Simulation summary

CeSn3 (Pm-3m) by BLYP -> unit-cell volume (Z = 1) 115.7 Å³
VCr2SiC4 (P3m1) by DFT-r2SCAN -> unit-cell volume 83.46 Å³, number of atoms in the cell 8
Mg2YAg (F-43m) by DFT-r2SCAN -> conventional cell volume (Z = 4) 355.9 Å³
Mn3Fe2B2 (Amm2) by DFT-r2SCAN -> cell volume 141.1 Å³, number of formula units Z 2
Na2Tl2OBr2 (I4/mmm) by rev-vdW-DF2 -> unit cell volume (14 atoms) 374.6 Å³
Th4C3 (R-3m) by r2SCAN+D4 -> volume of the unit cell (hexagonal axes, 21 atoms) 458.2 Å³, volume per atom 21.82 Å³
zinc blende Si0.5Ge0.5 by DFT-PBEsol -> cell volume V (8 atoms) 171.6 Å³
ordered W0.5Mo0.5Pt (P4/mmm) by rMS-RPBEl -> volume of the conventional unit cell 60.24 Å³, number of atoms in the cell 4
CsVSe2 (P-1) by DFT-r2SCAN -> cell volume V 277.6 Å³, number of atoms in the cell 8
Hg2SSe (I-42d) by DFT-PBEsol -> volume of the conventional unit cell 432.5 Å³, number of formula units Z 4, volume per atom 27.03 Å³
RbTeF5 (Cmcm) by DFT-r2SCAN -> unit cell volume 546.6 Å³, number of formula units Z 4
LiN4 (I41/amd) by r2SCAN+rVV10 -> volume of the unit cell (Z = 4) 236.4 Å³
Zr3NiPd3As4 (Pm) by DFT-r2SCAN -> unit cell volume (Z = 1) 195.6 Å³
CoNiGeSi (Pm) by DFT-PBEsol -> unit cell volume (8 atoms) 98.24 Å³
beta-Ca2SiO4 (P21/c) by DFT-HSE06 -> unit cell volume 345.5 Å³, number of formula units Z 4, volume per atom 12.34 Å³
BeP (C2/m) by DFT-r2SCAN -> volume of the conventional unit cell (8 atoms) 119.2 Å³